First-principles data

With DFT-LDA, we obtain for NiTiSb (F-43m, #216) a unit cell volume (Z = 4) of 196.8 Å³.
Calculations on ZnCd3Te4 (R3m, #160) with Stillinger-Weber (force field) yield a unit cell volume (hexagonal axes) of 778.4 Å³, a number of formula units Z of 3 and a volume per atom of 32.43 Å³.
Calculations on Ru2ZrSc (Fm-3m, #225) with r2SCAN meta-GGA yield a unit cell volume of 268.0 Å³ and a number of formula units Z of 4.
With r²SCAN+rVV10, we obtain for Al3PS3 (Pmn2_1, #31) a unit cell volume of 298.9 Å³, a number of atoms in the cell of 14 and a volume per atom of 21.35 Å³.
With DFT-LDA, we obtain for ordered Ga0.75Al0.25P0.25As0.75 (Pmm2, #25) a unit cell volume (8 atoms) of 173.9 Å³ and a volume per atom of 21.74 Å³.
With r²SCAN+rVV10, we obtain for Bi3Co (P2/c, #13) a unit cell volume of 661.0 Å³ and a number of atoms in the cell of 24.
With r2SCAN meta-GGA, we obtain for Sn2CdHg2Dy3 (Cmcm, #63) a unit cell volume (Z = 4) of 792.6 Å³ and a volume per atom of 24.77 Å³.
With r2SCAN meta-GGA, we obtain for Al6PdY2 (P-3m1, #164) a unit cell volume (Z = 1) of 170.7 Å³ and a volume per atom of 18.96 Å³.